Simulation summary

Formula; Symmetry; Functional; r2SCAN pairing gap variation over the Fermi surface, with spin-orbit correction if any [%]; Clean-limit London penetration depth (r2SCAN, with any spin-orbit correction) [nm]; Clean-limit coherence length (r2SCAN, with any SOC correction) [nm]; Product λ⟨ω²⟩ of EPC constant and mean square phonon frequency in r2SCAN, with any SOC correction [meV²]; ω_log (r2SCAN, with any SOC correction) [meV]
Sc4TiN5; I4/mmm; r2SCAN; 354; 65; 1003; 730; 34.4